DFT results

r2SCAN run on AuIn5Pd6 (Immm, no. 71) finished: reflectance (450 nm) = 38 %, reflectance (550 nm) = 39 %, reflectance (633 nm) = 65 %, reflectance (650 nm) = 71 %
r2SCAN run on LaCu3Si2 (C2/m) finished: reflectance (450 nm) = 50 %, reflectance (550 nm) = 49 %, reflectance (633 nm) = 50 %, reflectance (650 nm) = 50 %